{"compound": "HfTiO4 (hafnium titanate)", "space_group": "C2/m", "method": "DFT-PBEsol", "shortest distance between two atoms [Å]": 1.876}